* orthorhombic bismuth selenide, Bi$_\text{i}$: r2SCAN+rVV10 with HSE06 band edges ε(3+/+) − E$_v$ 0.97 eV, E$_c$ − ε(3+/+) 0.56 eV
* ZrNb$_2$Al$_2$ (No. 127): r²SCAN nearest-neighbour spacing d(Al–Al) 2.51 Å, nearest-neighbour bond length d(Nb–Al) 2.70 Å, nearest-neighbour bond length d(Zr–Al) 2.87 Å
* Cs4AmO5 (I4): r²SCAN EFG tensor eigenvalue V$_{zz}$ for Cs 12.6 ×10²¹ V/m², quadrupole asymmetry parameter for cesium 0.96, modulus of the cesium nuclear quadrupole coupling e²Qq/h 1.04 MHz, highest Cs NQR frequency 0.201 MHz
* BaAgSF (P4/nmm), K on Ba's site: HSE06 ε(0/-) − E$_v$ 0.07 eV, E$_c$ − ε(0/-) 2.45 eV
* Mg$_2$GeTe$_4$ (No. 121): revTPSS formation energy per atom -0.5 eV/atom
* Ru2Ge3 (Pbcn), at 600 K: r²SCAN 50% quantile of the κ$_L$-weighted phonon frequency distribution for a 100 nm grain size 68 cm⁻¹, 90% quantile of the κ$_L$-weighted phonon frequency distribution for a 100 nm grain size 201 cm⁻¹
* In$_4$GaP$_4$As (No. 44): HSE06 min. optical phonon freq. at Γ (imag. as negative) 51.12 cm⁻¹
* Sr$_3$Ta$_6$Si$_4$O$_{26}$ (No. 189), Sm$_\text{Sr}$, in the growth that favours it most: r2SCAN with HSE06 band edges charge-state +1 formation energy (E$_F$ at the VB maximum) -3.05 eV, charge-state 0 formation energy (E$_F$ at the VB maximum) 1.65 eV